First-principles data

According to r²SCAN+D4, C1 Cl1 N1 Se1 (No. 62) has a unit cell volume (16 atoms) of 355.4 Å³ and a volume per atom of 22.21 Å³.
At the r²SCAN level, Au2 Cu1 La1 (No. 15) shows a unit cell volume (16 atoms) of 333.0 Å³ and a volume per atom of 20.81 Å³.
At the MACE-MPA-0 (machine-learned potential) level, Nb1 O8 Sn1 Zr2 (No. 38) shows a unit cell volume (Z = 2) of 283.5 Å³.
At the SevenNet-0 (machine-learned potential) level, Mg2 S1 Se1 (No. 8) shows a unit cell volume of 600.7 Å³, a number of formula units Z of 6 and a volume per atom of 25.03 Å³.
According to r²SCAN+rVV10, C9H16O5S (P21) has a unit cell volume of 511.5 Å³ and a number of atoms in the cell of 62.
According to r²SCAN+rVV10, F4 Na2 Ni1 (No. 8) has a unit cell volume (14 atoms) of 175.8 Å³.
At the PET-MAD-S 1.6 (machine-learned potential) level, Mg3 S2 Se1 (No. 119) shows a unit cell volume (Z = 2) of 286.5 Å³.
According to r²SCAN, Hf1 Mn3 V2 (No. 123) has a unit cell volume (6 atoms) of 90.00 Å³.